DFT results

| Compound | Symmetry | Functional | Unit-cell volume (24 atoms) [Å³] |
|---|---|---|---|
| KPrPdO3 (potassium praseodymium palladium oxide) | No. 12 | r2SCAN | 379.7 |